At the r²SCAN+rVV10 level, a-Ta11.6Bi4.5Te16.1O67.8 (remark: a learned potential made the glass) shows a harmonic heat capacity (500 K) of 0.363 J/(g K) and a harmonic heat capacity (600 K) of 0.374 J/(g K).
According to r2SCAN meta-GGA, orthorhombic HfLa2O5 (space group Pnma) has an electronic permittivity of 4.16, an ionic permittivity of 19.0, a refractive index of 2.04, a birefringence of 0.018, a reflectance below the gap of 0.117 and an electronic polarisability of 15.2 Å³ per formula unit.
At the r2SCAN meta-GGA level, skutterudite cobalt triphosphide shows an interband ε2 (0.5 eV) of 0.03, an interband ε2 (0.75 eV) of 0.05, an interband ε2 (1 eV) of 0.40, an interband ε2 (1.25 eV) of 0.65, an interband ε2 (1.5 eV) of 0.85 and an interband ε2 (2 eV) of 4.6.
At the r2SCAN meta-GGA level, Gd2CF2 (space group P-3m1) shows a mean Bader basin volume (Gd) of 15.7 Å³, a mean Bader basin volume (C) of 19.8 Å³ and a mean Bader basin volume (F) of 13.0 Å³.
According to r²SCAN+rVV10, Si4BC4P (space group R3m) has a theoretical band gap of 1.07 eV.
According to r2SCAN meta-GGA, hexagonal In2LaRh4Y (space group P-6m2) has an interband ε2 (0.5 eV) of 89, an interband ε2 (0.75 eV) of 45, an interband ε2 (1 eV) of 36, an interband ε2 (1.25 eV) of 32, an interband ε2 (1.5 eV) of 30 and an interband ε2 (2 eV) of 20.
At the r2SCAN meta-GGA level, tetragonal CuIn2Rh4Sc (space group P4/mmm) shows a shear modulus of 71.2 GPa, a Young's modulus of 188 GPa, a Poisson ratio of 0.32, a density of 10.1 g/cm³, a hydrostatic bulk modulus of 175 GPa and a universal anisotropy index of 0.49.
According to r2SCAN meta-GGA, trigonal Au2HfPtSr (space group P3m1) has a density of 12.54 g/cm³, an energy above competing phases of 89 meV/atom, a cohesive energy of 5.01 eV/atom and a states at Fermi level of 0.44 per eV per atom.